Simulation summary

Q: What does SevenNet-l3i5 (machine-learned potential) give for cubic V3Cr (Fm-3m, cubic)?
A: The alloy formation energy referenced to the Im-3m phases of vanadium and chromium is -74.93 meV per atom.